DFT results

Ta5B3 (#10) / r²SCAN / density: 15.01 g/cm³ / energy above competing phases: 15 meV/atom / cohesive energy: 7.97 eV/atom / states at Fermi level: 0.35 per eV per atom
RhAuCd2 (P4/mmm) / r²SCAN / density: 12.61 g/cm³ / cohesive energy: 2.99 eV/atom / states at Fermi level: 0.205 per eV per atom
orthorhombic GeSe / optB86b-vdW / density: 5.41 g/cm³ / energy above competing phases: 6 meV/atom; vs experiment: density 5.56 g/cm³ (orthorhombic)
Cd8Si8Sb15N (#5) / HSEsol / density: 5.55 g/cm³ / energy above competing phases: 149 meV/atom